Simulation summary

Crystal	Space group	Method	Result
monoclinic Hg1 K1 P1 S4	P21/m, No. 11	HSE06	calculated least direct gap 2.47 eV; calculated band gap with spin-orbit coupling 2.36 eV; calculated least direct gap with spin-orbit coupling 2.46 eV
orthorhombic La2 O5 Sr1 Zn1	Pna21, No. 33	r²SCAN	calculated least direct gap 4.50 eV
orthorhombic O4 Sn1 V1	Cmmm, No. 65	r2SCAN+U	calculated least direct gap 1.27 eV
Nowotny–Juza LiZnP	-	r²SCAN	calculated least direct gap 2.17 eV